{"compound": "tetragonal InNa2", "space_group": "No. 140", "method": "PBEsol+D3(BJ)", "cell volume V (12 atoms) [Å³]": 344.3}
{"compound": "orthorhombic Hf2N", "space_group": "No. 58", "method": "DFT-r2SCAN", "cell volume V (Z = 2) [Å³]": 91.92}
{"compound": "trigonal Al5Ag", "space_group": "No. 164", "method": "DFT (LDA)", "cell volume V [Å³]": 94.93, "number of atoms in the cell": 6, "volume per atom [Å³]": 15.82}
{"compound": "Na5PaO5", "space_group": "C2/m", "method": "DFT-r2SCAN", "cell volume V [Å³]": 319.2, "number of atoms in the cell": 22, "volume per atom [Å³]": 14.51}